Within LDA, arsenic substituting for vanadium in L12 VCo3 (1 out of 8) is found to have a density of states within about 0.4 eV of the Fermi energy of 1.055 states/eV per atom.
ordered Mo0.5W0.5Al5 in No. 149 ((1+1) SL) was studied in AM05, where its density of states within about 0.4 eV of the Fermi energy equals 0.191 states/eV per atom.
La2Pd2Pt2AgGa3 in No. 24 was studied in GGA-PBEsol, where its density of states within about 0.4 eV of the Fermi energy equals 0.581 states/eV per atom and its formation energy referenced to the P-4m2 phases of La2Pd4AgGa3 and La2Pt4AgGa3 equals -4.514 meV atom⁻¹.
SrCaCoMoO6 in No. 85 was studied in GAM, where its density of states within about 0.4 eV of the Fermi energy equals 0.314 states/eV per atom, its spin polarisation in the vicinity of the Fermi level equals -99.28 % and its highest spin magnetic moment among all atomic sites equals 2.642 Bohr magnetons.
La3Y3Zn3Mg2Al in No. 44 was studied in TM, where its density of states within about 0.4 eV of the Fermi energy equals 0.923 states/eV per atom.
A neutral nitrogen-site vacancy (site 1 of 6) in Zr2TiNb3N6 in No. 156 (48-atom simulation cell) was studied in r²SCAN, where its density of states within about 0.4 eV of the Fermi energy equals 0.364 states/eV per atom.
Within v2-sregTM, Co2Pt2Ni3 in C2/m is found to have a density of states within about 0.4 eV of the Fermi energy of 1.104 states/eV per atom, a spin polarisation in the vicinity of the Fermi level of -67.90 % and a highest spin magnetic moment among all atomic sites of 1.848 Bohr magnetons.
W6PbGe2P3 in No. 35 was studied in optB88-vdW, where its density of states within about 0.4 eV of the Fermi energy equals 0.472 states/eV per atom.